Simulation summary

Calculations on trigonal Nb10Si6C (No. 162) with r2SCAN yield a ħω_max of 71 meV.
Calculations on HfCu12 (I4/mmm) with r2SCAN yield a volume-normalised absorption cross-section of a small spherical particle in water over 400–700 nm of 16 μm²/μm³ and a volume-normalised absorption cross-section of a small spherical particle in water over 700–1350 nm of 3.1 μm²/μm³.
With r2SCAN, we obtain for cubic NbRuIrZn (No. 216) a lightness (L*) of 79, a color coordinate a* of 4, a b* (CIELAB color) of -3 and a C*ab of 5.
Calculations on a W self-interstitial in orthorhombic Sr3WN4 (No. 31) with HSE06 (remark: further charges may be stable) yield a transition level (4+/2+) above Ev of 0.79 eV, a transition level (4+/2+) below Ec of 2.34 eV, a double donor level (2+/+) above Ev of 1.88 eV, a double donor level (2+/+) below Ec of 1.25 eV, a donor level (+/0) above Ev of 2.42 eV and a donor level (+/0) below Ec of 0.71 eV.